First-principles data

When orthorhombic Nb12GaSn3 in Pmmm, #47 is calculated with r2SCAN, the unit cell volume is 292.8 Å³ and the number of atoms in the cell is 16.